First-principles data

Crystal  Symmetry  Functional  Remark  Result
orthorhombic Cu3Co9O16  C222, #21  HSE06  -  computed smallest direct gap 2.47 eV
rhombohedral PmCu3S3  R-3, #148  HSE06  4f levels left out  computed smallest direct gap 2.32 eV
triclinic C7H8CuIN2O2  P-1, #2  HSE06  -  computed smallest direct gap 2.39 eV; computed E_gap with SO coupling 2.27 eV; computed minimum direct band gap with spin-orbit coupling 2.29 eV
triclinic C18H12N4O4  P-1, #2  HSE06  -  computed smallest direct gap 4.07 eV; computed E_gap with SO coupling 4.04 eV